Computed values

Ba2Re6S11 in R-3c was studied in r2SCAN, where its splitting of the top two valence bands equals 0.00 eV.
Within r2SCAN+rVV10, Ga2ZrBr6 in P21/c is found to have a splitting of the top two valence bands of 0.00 eV.
SrHfCl6 in R-3 was studied in r2SCAN+rVV10, where its splitting of the top two valence bands equals 0.00 eV.
SrPbHg2F8 in I-4m2 was studied in r2SCAN, where its splitting of the top two valence bands equals 1.09 eV.